Simulation summary

Formula	Symmetry	Functional	Total magnetic moment per formula unit [μB]
orthorhombic Ir$_{11}$Zn$_{6}$B$_{5}$	#25	r²SCAN	0.00